Calculated properties

r²SCAN gives Ag3Au2Ga3 (Cmcm, No. 63) a ħω_p (intraband, unscreened) of 5.27 eV, a minimum principal-axis bare plasma energy ħω_p,min of 5.08 eV, a position of the lowest plasmon resonance of 11.22 eV, a Q_LSP (−ε′/ε″) at 633 nm of 0.93, a total solar absorptance of an opaque surface of 25 % and a daylight transmission at 10 nm thickness of 21 %.
r²SCAN predicts that NiPdTe2 (P-1) has a ħω_p (intraband, unscreened) of 3.65 eV, a minimum principal-axis bare plasma energy ħω_p,min of 2.80 eV, a position of the lowest plasmon resonance of 17.10 eV, a Q_LSP (−ε′/ε″) at 633 nm of 0.50, a total solar absorptance of an opaque surface of 42 % and a daylight transmission at 10 nm thickness of 38 %.
r²SCAN gives BaAg4Al6 (P-6m2, No. 187) a ħω_p (intraband, unscreened) of 4.44 eV, a minimum principal-axis bare plasma energy ħω_p,min of 3.81 eV, a position of the lowest plasmon resonance of 12.22 eV, a Q_LSP (−ε′/ε″) at 633 nm of 0.58, a total solar absorptance of an opaque surface of 31 % and a daylight transmission at 10 nm thickness of 21 %.
r²SCAN gives Sc8CAs3S3 (R-3m, No. 166) a ħω_p (intraband, unscreened) of 2.95 eV, a minimum principal-axis bare plasma energy ħω_p,min of 2.73 eV, a position of the lowest plasmon resonance of 17.86 eV, a total solar absorptance of an opaque surface of 61 %, a daylight transmission at 10 nm thickness of 51 % and a bandwidth of hyperbolic dispersion of 0.00 eV.
r2SCAN+rVV10 gives BaLaS2 (P6_3/mmc, No. 194) a ħω_p (intraband, unscreened) of 3.47 eV, a minimum principal-axis bare plasma energy ħω_p,min of 3.38 eV, a position of the lowest plasmon resonance of 1.75 eV, a spectral width of the transmission window above the plasmon of 0.00 eV, a total solar absorptance of an opaque surface of 64 % and a daylight transmission at 10 nm thickness of 82 %.
r²SCAN gives CaNb3Se6 (P6_3/mcm, No. 193) a ħω_p (intraband, unscreened) of 2.01 eV, a minimum principal-axis bare plasma energy ħω_p,min of 1.16 eV, a position of the lowest plasmon resonance of 0.68 eV, a spectral width of the transmission window above the plasmon of 1.02 eV, a total solar absorptance of an opaque surface of 68 % and a daylight transmission at 10 nm thickness of 34 %.
r²SCAN predicts that TmNiSn (Pnma, No. 62) has a ħω_p (intraband, unscreened) of 3.74 eV, a minimum principal-axis bare plasma energy ħω_p,min of 3.35 eV, a position of the lowest plasmon resonance of 14.99 eV, a total solar absorptance of an opaque surface of 49 %, a daylight transmission at 10 nm thickness of 33 % and a bandwidth of hyperbolic dispersion of 0.00 eV.
r²SCAN gives Y4NiAu3 (Pmm2) a ħω_p (intraband, unscreened) of 3.81 eV, a minimum principal-axis bare plasma energy ħω_p,min of 2.73 eV, a position of the lowest plasmon resonance of 12.44 eV, a Q_LSP (−ε′/ε″) at 633 nm of 0.40, a total solar absorptance of an opaque surface of 38 % and a daylight transmission at 10 nm thickness of 32 %.
r²SCAN gives Mn2Co4Zn3 (P-3m1, No. 164) a ħω_p (intraband, unscreened) of 5.46 eV, a minimum principal-axis bare plasma energy ħω_p,min of 5.26 eV, a position of the lowest plasmon resonance of 14.89 eV, a total solar absorptance of an opaque surface of 40 %, a daylight transmission at 10 nm thickness of 27 % and a bandwidth of hyperbolic dispersion of 0.00 eV.
r²SCAN predicts that La2CoN3 (Immm, No. 71) has a ħω_p (intraband, unscreened) of 2.62 eV, a minimum principal-axis bare plasma energy ħω_p,min of 0.71 eV, a position of the lowest plasmon resonance of 12.02 eV, a total solar absorptance of an opaque surface of 65 %, a daylight transmission at 10 nm thickness of 51 % and a bandwidth of hyperbolic dispersion of 0.72 eV.
r²SCAN predicts that Ca2Au7Ge (P-4m2, No. 115) has a ħω_p (intraband, unscreened) of 4.22 eV, a minimum principal-axis bare plasma energy ħω_p,min of 4.04 eV, a position of the lowest plasmon resonance of 9.97 eV, a Q_LSP (−ε′/ε″) at 633 nm of 0.81, a total solar absorptance of an opaque surface of 34 % and a daylight transmission at 10 nm thickness of 39 %.
r²SCAN gives Bi2O2(BO3) (Cmc21) a ħω_p (intraband, unscreened) of 2.19 eV, a minimum principal-axis bare plasma energy ħω_p,min of 1.18 eV, a position of the lowest plasmon resonance of 10.89 eV, a total solar absorptance of an opaque surface of 77 %, a daylight transmission at 10 nm thickness of 82 % and a bandwidth of hyperbolic dispersion of 0.46 eV.
r2SCAN+rVV10 gives AuInTe (P3m1, No. 156) a ħω_p (intraband, unscreened) of 5.97 eV, a minimum principal-axis bare plasma energy ħω_p,min of 5.91 eV, a position of the lowest plasmon resonance of 11.74 eV, a Q_LSP (−ε′/ε″) at 633 nm of 0.16, a total solar absorptance of an opaque surface of 35 % and a daylight transmission at 10 nm thickness of 18 %.
r²SCAN predicts that Pd3CuAu12 (P4/mmm, No. 123) has a ħω_p (intraband, unscreened) of 7.12 eV, a position of the lowest plasmon resonance of 23.66 eV, a Q_LSP (−ε′/ε″) at 633 nm of 0.63, a total solar absorptance of an opaque surface of 31 %, a daylight transmission at 10 nm thickness of 34 % and a bandwidth of hyperbolic dispersion of 0.00 eV.
r²SCAN gives CrFe4Pd (F-43m, No. 216) a ħω_p (intraband, unscreened) of 4.20 eV, a position of the lowest plasmon resonance of 9.61 eV, a Q_LSP (−ε′/ε″) at 633 nm of 0.10, a total solar absorptance of an opaque surface of 38 %, a daylight transmission at 10 nm thickness of 20 % and a mean imaginary part of the interband dielectric function from 800 to 2500 nm of 48.
r²SCAN predicts that Ti2Pd6Au (C2/m, No. 12) has a ħω_p (intraband, unscreened) of 3.02 eV, a minimum principal-axis bare plasma energy ħω_p,min of 2.77 eV, a position of the lowest plasmon resonance of 8.89 eV, a total solar absorptance of an opaque surface of 39 %, a daylight transmission at 10 nm thickness of 11 % and a bandwidth of hyperbolic dispersion of 0.00 eV.